{"formula": "Ni3LuDyP3O", "sg": "P4/nmm, #129", "xc": "r2SCAN", "unit cell volume (18 atoms) [Å³]": 250.9, "volume per atom [Å³]": 13.94}
{"formula": "InY3C", "sg": "Pm-3m, #221", "xc": "r2SCAN", "unit-cell volume (Z = 1) [Å³]": 119.0, "volume per atom [Å³]": 23.80}